First-principles data

formula & space group & functional & remark & result \\
\hline
CdGeAsP & I212121 & GGA-PBEsol & - & cell volume V (Z = 4) 375.7 Å³ \\
V$_{2}$TaC$_{2}$ & C2/c & GGA-PBEsol & - & cell volume V 218.6 Å³; number of formula units Z 4; volume per atom 10.93 Å³ \\
Y$_{2}$FeZnC & P4/mmm & r²SCAN & - & cell volume V 91.90 Å³; number of atoms in the cell 5 \\
HfFeAl & Amm2 & r²SCAN & - & cell volume V 375.8 Å³; number of formula units Z 8; volume per atom 15.66 Å³ \\
MgRhAu & Cmcm & r²SCAN & - & cell volume V (Z = 4) 190.1 Å³ \\
Ti2NbMoN2 & Imm2 & r2SCAN+D3(BJ)+SOC & - & cell volume V (12 atoms) 149.2 Å³; volume per atom 12.43 Å³ \\
NbBr$_{4}$ & C2/m & PBE+D3 & - & cell volume V 574.2 Å³; number of atoms in the cell 20; volume per atom 28.71 Å³ \\
InSbO$_{4}$ & F$\bar{4}$3m & HSE06 & - & cell volume V (Z = 4) 696.6 Å³ \\
Cu$_{2}$SbPS$_{8}$ & C2 & LDA & - & cell volume V 516.9 Å³; number of formula units Z 2 \\
Fr$_{2}$AuOH & P2$_{1}$/m & r2SCAN+rVV10 & - & cell volume V (10 atoms) 299.8 Å³ \\
In$_{3}$AlAs$_{4}$ & R3m & MS-PBEl & - & cell volume V (hexagonal axes) 659.6 Å³; number of atoms in the cell 24; volume per atom 27.48 Å³ \\
B$_{3}$AlP$_{3}$As & Pmm2 & PET-OMat-S (machine-learned potential) & - & cell volume V 114.0 Å³; number of atoms in the cell 8 \\
NiB & Cmcm & r²SCAN & - & cell volume V 63.20 Å³; number of formula units Z 4 \\
Cd$_{4}$HgTe$_{5}$ & Cm & MACE-MPA-0+D3(BJ) (machine-learned potential) & - & cell volume V (20 atoms) 702.9 Å³ \\
BaGe$_{2}$P$_{2}$ & C2/m & SCAN+rVV10 & - & cell volume V (Z = 2) 232.2 Å³; volume per atom 23.22 Å³ \\
hexagonal Na$_{3}$P & - & BLYP & - & cell volume V 195.5 Å³; number of formula units Z 2; volume per atom 24.44 Å³ \\
Ba$_{4}$Ir$_{2}$CuAu & Pm & r²SCAN & - & cell volume V (8 atoms) 297.4 Å³ \\
BaSrAuAs & F$\bar{4}$3m & GGA-PBE & - & cell volume V (16 atoms) 482.9 Å³ \\
BaSrZr$_{2}$O$_{6}$ & Amm2 & SevenNet-0+D3(BJ) (machine-learned potential) & - & cell volume V 297.4 Å³; number of atoms in the cell 20; volume per atom 14.87 Å³ \\
LiCrBO3 & P-1 & r2SCAN+U & - & cell volume V 117.4 Å³; number of atoms in the cell 12 \\
LaAgTe$_{2}$ & P2$_{1}$/c & r2SCAN+rVV10 & - & cell volume V 475.8 Å³; number of atoms in the cell 16 \\
TiNi$_{2}$Ag & Fm$\bar{3}$m & GGA-PBE & - & cell volume V (Z = 4) 219.2 Å³ \\
LiBiSe2 & I41/amd & r2SCAN+rVV10 & - & cell volume V 385.0 Å³; number of atoms in the cell 16; volume per atom 24.06 Å³ \\
BaSrCl4 & P4/mmm & HSE06 & - & cell volume V 185.1 Å³; number of atoms in the cell 6 \\
K3Cr2P3S12 & P21/c & HSEsol & it relaxed far from the starting structure & cell volume V (Z = 4) 2137 Å³; volume per atom 26.71 Å³ \\
Ni2AgAl4 & R-3m & GGA-PBEsol & - & cell volume V (hexagonal axes, Z = 3) 329.0 Å³ \\
Hg$_{3}$SSe$_{2}$ & P3m1 & r2SCAN+D3(BJ)-ATM & - & cell volume V (12 atoms) 336.3 Å³; volume per atom 28.03 Å³ \\
MnBi$_{2}$Se$_{2}$Te$_{2}$ & R3m & rev-vdW-DF2 & - & cell volume V (hexagonal axes, 21 atoms) 603.2 Å³; volume per atom 28.72 Å³ \\
Hf$_{3}$NbRu$_{2}$Zn$_{2}$ & I4mm & r²SCAN & - & cell volume V (Z = 2) 271.0 Å³; volume per atom 16.94 Å³ \\
Rb$_{3}$Ce$_{2}$PuSe$_{6}$ & C2/m & r2SCAN+rVV10 & - & cell volume V 780.5 Å³; number of formula units Z 2 \\
SiAsS & P-1 & HSE06+D3 & - & cell volume V (6 atoms) 143.6 Å³ \\
VMo3 & P4/mmm & GGA-PBEsol & - & cell volume V (4 atoms) 58.82 Å³; volume per atom 14.71 Å³ \\